{"formula": "AlB2-type magnesium diboride", "sg": "#191", "xc": "revTPSS", "unit cell volume [Å³]": 28.53, "number of atoms in the cell": 3}
{"formula": "LiIn3Mn4Sn4", "sg": "I4mm", "xc": "GGA-PBEsol", "unit cell volume (24 atoms) [Å³]": 471.6, "volume per atom [Å³]": 19.65}
{"formula": "Ge5C3", "sg": "#8", "xc": "GGA-PBEsol", "unit cell volume [Å³]": 230.2, "number of atoms in the cell": 16}
{"formula": "GeOsS", "sg": "#10", "xc": "r²SCAN", "unit cell volume (6 atoms) [Å³]": 101.1}
{"formula": "HfTaMo", "sg": "#107", "xc": "r²SCAN", "unit cell volume (6 atoms) [Å³]": 110.1, "volume per atom [Å³]": 18.35}
{"formula": "cubic lithium antimonide", "xc": "GGA-PBE", "unit cell volume [Å³]": 281.1, "number of atoms in the cell": 16, "volume per atom [Å³]": 17.57}
{"formula": "ScAl2N3", "sg": "I-4m2", "xc": "GGA-PBEsol", "unit cell volume [Å³]": 139.7, "number of atoms in the cell": 12}
{"formula": "SnSi2O6", "sg": "#5", "xc": "MACE-MPA-0+D3(BJ) (machine-learned potential)", "unit cell volume (18 atoms) [Å³]": 253.5}